Calculated properties

* tetragonal TaVO4 (I4_1md): HSE06 total magnetic moment 2.00 μB per formula unit
* Ba2Fe2OSe2H2 (I4/mmm): LDA (remark: another spin order may be lower) total magnetic moment per formula unit 7.81 μB
* jamesonite Pb4FeSb6S14: PBEsol total magnetic moment 0.00 μB per formula unit
* tetragonal DyCuOTe (P4/nmm): r²SCAN-L (remark: other calculations of this phase find no net moment) net moment 4.84 μB/formula unit